Formula  Space group  Functional  Volume of the unit cell [Å³]  Number of formula units Z
Al2 Ca1 Li2 N2 O2  P4₂/m, No. 84  HSE06  190.1  2